DFT results

AlN (space group F4̄3m, cubic), N_Al / DD-RSH-CAM / (+2/+1) level relative to the valence band maximum: 2.03 eV / (+2/+1) level's depth below the conduction band minimum: 3.53 eV / (+1/0) level relative to the valence band maximum: 2.97 eV / donor ionization energy (+1/0): 2.60 eV / acceptor ionization energy (0/-1): 3.66 eV / (0/-1) level's depth below the conduction band minimum: 1.91 eV
2H-MoSe2 (space group P63/mmc), interstitial Mo / r2SCAN+rVV10 with HSE06 band edges / (+1/0) level relative to the valence band maximum: 1.15 eV / donor ionization energy (+1/0): 0.24 eV / acceptor ionization energy (0/-1): 1.19 eV / (0/-1) level's depth below the conduction band minimum: 0.21 eV / (-1/-2) level relative to the valence band maximum: 1.36 eV / (-1/-2) level's depth below the conduction band minimum: 0.03 eV
ordered BaSe₀.₈S₀.₂ (space group Immm, orthorhombic), V_Se, Wyckoff position 4j (0.5, 0, 0.3) / DD-RSH-CAM (remark: further charges may be stable) / (+2/+1) level relative to the valence band maximum: 2.16 eV / (+2/+1) level's depth below the conduction band minimum: 1.33 eV / (+1/0) level relative to the valence band maximum: 3.24 eV / donor ionization energy (+1/0): 0.25 eV
Cd₄BeSe₅ (space group I4̄, tetragonal), N_Se, Wyckoff position 8g (0.09, 0.82, 0.78) / hybrid DFT (HSE06) / (+1/-1) level relative to the valence band maximum: 0.35 eV / (+1/-1) level's depth below the conduction band minimum: 1.63 eV
Rb2Sb2Se3S (space group P1), N on Se's site, site 1a at 0.8 0.63 0.46 / r2SCAN+rVV10 with HSE06 band edges (remark: further charges may be stable) / acceptor ionization energy (0/-1): 0.88 eV / (0/-1) level's depth below the conduction band minimum: 1.26 eV
ordered Ga₀.₅Al₀.₅P (space group R3m, rhombohedral), C_P, site 3a: 0 0 0.12 / r2SCAN with HSE06 band edges / acceptor ionization energy (0/-1): 0.07 eV / (0/-1) level's depth below the conduction band minimum: 2.19 eV
SrC₂O₂N₂ (space group R3c, rhombohedral), V_N, Wyckoff position 18b at (0.04, 0.13, 0.38) / hybrid DFT (HSE06) / (+1/0) level relative to the valence band maximum: 3.02 eV / donor ionization energy (+1/0): 2.36 eV / acceptor ionization energy (0/-1): 4.28 eV / (0/-1) level's depth below the conduction band minimum: 1.10 eV
ordered Mg₀.₂₅Cd₀.₇₅O (space group P4̄3m, cubic), Mgᵢ / r2SCAN with HSE06 band edges (remark: further charges may be stable) / (+2/+1) level relative to the valence band maximum: 1.71 eV / (+2/+1) level's depth below the conduction band minimum: 0.12 eV / (+1/0) level relative to the valence band maximum: 1.80 eV / donor ionization energy (+1/0): 0.03 eV
orthorhombic perovskite YGaO₃, Si_Ga / r2SCAN with HSE06 band edges / (+1/0) level relative to the valence band maximum: 5.80 eV / donor ionization energy (+1/0): 0.02 eV
amorphous Ta2O5, Eu on Ta's site, mean over sites / hybrid DFT (HSE06) (remark: this method failed its lab check; a learned potential made the glass) / (0/-2) level relative to the valence band maximum: 1.74 eV / (0/-2) level's depth below the conduction band minimum: 3.14 eV
Ag₂Al₂TeS₃ (space group C2, monoclinic), Si_Al / DD-RSH-CAM / (+1/-1) level relative to the valence band maximum: 2.59 eV / (+1/-1) level's depth below the conduction band minimum: 0.52 eV
W7MoSe16 (space group P-6m2), Re on W's site, site 3k at 0.83 0.17 0.5 / r2SCAN+rVV10 with HSE06 band edges / (+1/0) level relative to the valence band maximum: 0.94 eV / donor ionization energy (+1/0): 0.54 eV / acceptor ionization energy (0/-1): 1.37 eV / (0/-1) level's depth below the conduction band minimum: 0.11 eV